Within HSE06+D3(BJ), monoclinic BiSbTe<sub>2</sub>Br<sub>2</sub> (Pm) is found to have a unit cell volume (Z = 1) of 196.9 Å³. Within r2SCAN meta-GGA, trigonal RuHfZnO<sub>6</sub> (P321) is found to have a unit cell volume (27 atoms) of 305.9 Å³. CaZrNi4Ge4 (C2/m) was studied in GGA-PBEsol, where its unit cell volume equals 304.0 Å³ and its number of formula units Z equals 2. rhombohedral In<sub>4</sub>Sr<sub>3</sub>O<sub>9</sub> (R3) was studied in GGA-PBEsol, where its unit cell volume (hexagonal axes, Z = 3) equals 704.1 Å³. tetragonal ordered La<sub>3</sub>Ga<sub>0.75</sub>Al<sub>0.25</sub> (P4/mmm) was studied in GGA-PBEsol, where its unit cell volume (16 atoms) equals 455.5 Å³. Within GGA-PBE, tetragonal LiSbZr<sub>2</sub>O<sub>6</sub> (P4/mmm) is found to have a unit cell volume (10 atoms) of 139.5 Å³. orthorhombic AlLa<sub>2</sub>Te (Cmcm) was studied in r2SCAN meta-GGA, where its unit cell volume (Z = 4) equals 520.2 Å³ and its volume per atom equals 32.51 Å³. Within r2SCAN meta-GGA, orthorhombic RuSrO<sub>3</sub> (Cmcm) is found to have a unit cell volume (Z = 4) of 240.8 Å³. cubic Zr<sub>3</sub>ScN<sub>4</sub> (Pm-3m) was studied in r2SCAN meta-GGA, where its unit cell volume (8 atoms) equals 95.28 Å³. Within r2SCAN meta-GGA, rutile GeO2 (P42/mnm) is found to have a unit cell volume of 55.86 Å³, a number of atoms in the cell of 6 and a volume per atom of 9.310 Å³. Cu2CoAl2 (I4/mmm) was studied in PET-OMat-S (machine-learned potential), where its unit cell volume equals 129.7 Å³ and its number of atoms in the cell equals 10. rhombohedral WSTe (R3m) was studied in optB86b-vdW, where its unit cell volume (hexagonal axes, Z = 3) equals 191.0 Å³ and its volume per atom equals 21.22 Å³. Pu3MgAu4 (Pmmm) was studied in r2SCAN meta-GGA, where its unit cell volume (Z = 1) equals 178.0 Å³. Within r2SCAN-L, TiN is found to have a unit cell volume (Z = 4) of 76.00 Å³. Within r2SCAN meta-GGA, orthorhombic AlY<sub>3</sub>S<sub>6</sub> (Pnnm) is found to have a unit cell volume of 806.0 Å³ and a number of formula units Z of 4. orthorhombic RuMnNbTi (Cmm2) was studied in PET-OMat-S (machine-learned potential), where its unit cell volume (Z = 2) equals 116.8 Å³ and its volume per atom equals 14.60 Å³.